Calculated properties

We ran r²SCAN on Rh2MnSb [I4/mmm] and found that its plasma frequency is 5.45 eV, its rms Fermi velocity is 7.39 ×10⁵ m/s, its resistivity times mean free path is 12.8 ×10⁻¹⁶ Ω m², its lowest plasma frequency is 4.09 eV, its highest plasma frequency is 7.47 eV and its resistivity times mean free path along best axis is 6.67 ×10⁻¹⁶ Ω m².
When La2MgCo5B2 [P4/mbm] is calculated with r²SCAN, the plasma frequency is 2.44 eV, the rms Fermi velocity is 3.40 ×10⁵ m/s, the resistivity times mean free path is 30.9 ×10⁻¹⁶ Ω m², the lowest plasma frequency is 1.96 eV, the highest plasma frequency is 3.20 eV and the resistivity times mean free path along best axis is 18.9 ×10⁻¹⁶ Ω m².
When Ti2FeIr2AgAl2 [P-4m2] is calculated with r²SCAN, the plasma frequency is 3.46 eV, the rms Fermi velocity is 3.91 ×10⁵ m/s, the resistivity times mean free path is 16.8 ×10⁻¹⁶ Ω m², the lowest plasma frequency is 3.41 eV, the highest plasma frequency is 3.57 eV and the resistivity times mean free path along best axis is 15.8 ×10⁻¹⁶ Ω m².
We ran r²SCAN on NdPtSb [P6_3mc] and found that its plasma frequency is 2.16 eV, its rms Fermi velocity is 4.19 ×10⁵ m/s, its resistivity times mean free path is 50.5 ×10⁻¹⁶ Ω m², its lowest plasma frequency is 1.47 eV, its highest plasma frequency is 2.43 eV and its resistivity times mean free path along best axis is 42.3 ×10⁻¹⁶ Ω m².
When Pd4BBi [C2/c] is calculated with r²SCAN, the plasma frequency is 4.29 eV, the rms Fermi velocity is 6.07 ×10⁵ m/s, the resistivity times mean free path is 17.2 ×10⁻¹⁶ Ω m², the lowest plasma frequency is 3.71 eV, the highest plasma frequency is 4.56 eV and the resistivity times mean free path along best axis is 15.4 ×10⁻¹⁶ Ω m².
We ran r²SCAN on Sr2AuSn3 [Cm] and found that its plasma frequency is 2.87 eV, its rms Fermi velocity is 4.20 ×10⁵ m/s, its resistivity times mean free path is 26.8 ×10⁻¹⁶ Ω m², its lowest plasma frequency is 2.25 eV, its highest plasma frequency is 3.28 eV and its resistivity times mean free path along best axis is 21.5 ×10⁻¹⁶ Ω m².
When La3Zn4In2 [C2/m] is calculated with r²SCAN, the plasma frequency is 2.62 eV, the rms Fermi velocity is 3.49 ×10⁵ m/s, the resistivity times mean free path is 27.8 ×10⁻¹⁶ Ω m², the lowest plasma frequency is 2.49 eV, the highest plasma frequency is 2.79 eV and the resistivity times mean free path along best axis is 24.0 ×10⁻¹⁶ Ω m².
We ran r²SCAN on SrIrZn2Ga [P4/mmm] and found that its plasma frequency is 2.68 eV, its rms Fermi velocity is 3.92 ×10⁵ m/s, its resistivity times mean free path is 33.6 ×10⁻¹⁶ Ω m², its lowest plasma frequency is 2.62 eV, its highest plasma frequency is 2.81 eV and its resistivity times mean free path along best axis is 31.4 ×10⁻¹⁶ Ω m².